Simulation summary

According to DFT (PBEsol), Ag₃Cd (Pnnm) (-0.5% biaxial strain in the (100) plane) has a theoretical E_gap of 0.0 eV.
According to r²SCAN+rVV10, NbTeI (R3m) has a theoretical E_gap of 0.8 eV.